First-principles data

[MACE-MPA-0 (machine-learned potential)] Ta5V [P4/mmm]: unit cell volume = 104.8 Å³, number of formula units Z = 1, volume per atom = 17.46 Å³
[rev-vdW-DF2] Mo2SSe9Sn3 [P3m1]: unit cell volume = 351.2 Å³, number of formula units Z = 1
[vdW-DF3-opt2] Li3S5ScTi [Cm]: unit cell volume (Z = 2) = 332.4 Å³, volume per atom = 16.62 Å³
[PBE+D3(BJ)] SSeTa [P63mc]: unit cell volume = 121.0 Å³, number of formula units Z = 2
[r2SCAN meta-GGA] W: unit cell volume (2 atoms) = 31.82 Å³
[PET-OMat-S (machine-learned potential)] S3Se2Zn5 [I-4m2]: unit cell volume = 430.4 Å³, number of atoms in the cell = 20, volume per atom = 21.52 Å³
[r2SCAN+rVV10] V3PtS3Se5 [P3m1]: unit cell volume = 241.2 Å³, number of atoms in the cell = 12
[r2SCAN meta-GGA] CsH2AsO4 [Fdd2]: unit cell volume (64 atoms) = 1025 Å³, volume per atom = 16.01 Å³